Computed values

Formula	Space group	Theory	Result
trigonal Ti10Sb6P	P-31m	r2SCAN	elastic constant (C11) 234 GPa; elastic constant (C12) 90.5 GPa; elastic constant (C13) 62.4 GPa; elastic constant (C33) 236 GPa; elastic constant (C44) 60.1 GPa; elastic constant (C15) 13.8 GPa
orthorhombic BaSrMnS3	Pnma	r2SCAN+rVV10	elastic constant (C11) 87.9 GPa; elastic constant (C12) 35.2 GPa; elastic constant (C13) 35.0 GPa; elastic constant (C22) 90.2 GPa; elastic constant (C23) 26.5 GPa; elastic constant (C33) 90.7 GPa
monoclinic Ti6Ir5Pd	C2/m	r2SCAN	elastic constant (C44) 88.1 GPa; elastic constant (C55) 88.8 GPa; elastic constant (C66) 71.2 GPa; elastic constant (C15) -10.9 GPa; elastic constant (C25) 19.0 GPa; elastic constant (C35) -8.0 GPa
monoclinic K17Fe5O16	Cm	r2SCAN+U	elastic constant (C11) 72.8 GPa; elastic constant (C12) 28.6 GPa; elastic constant (C13) 32.2 GPa; elastic constant (C22) 83.3 GPa; elastic constant (C23) 31.3 GPa; elastic constant (C33) 76.9 GPa
monoclinic Fe2VS3	P2_1/m	r2SCAN+rVV10	elastic constant (C44) 39.9 GPa; elastic constant (C55) 29.4 GPa; elastic constant (C66) 22.2 GPa; elastic constant (C15) 12.1 GPa; elastic constant (C25) 11.3 GPa; elastic constant (C35) 32.0 GPa
monoclinic Ti3Ni5P4	Pm	r2SCAN	elastic constant (C11) 305 GPa; elastic constant (C12) 142 GPa; elastic constant (C13) 137 GPa; elastic constant (C22) 296 GPa; elastic constant (C23) 155 GPa; elastic constant (C33) 335 GPa
tetragonal BaCa2LaPd	P4/mmm	r2SCAN	elastic constant (C11) 45.8 GPa; elastic constant (C12) 11.7 GPa; elastic constant (C13) 17.2 GPa; elastic constant (C33) 64.8 GPa; elastic constant (C44) 15.3 GPa; elastic constant (C66) 8.7 GPa
triclinic Na4P4O12·4H2O	P-1	r2SCAN	elastic constant (C44) 15.7 GPa; elastic constant (C55) 14.9 GPa; elastic constant (C66) 15.1 GPa; elastic constant (C14) 2.7 GPa; elastic constant (C15) -5.2 GPa; elastic constant (C16) -2.3 GPa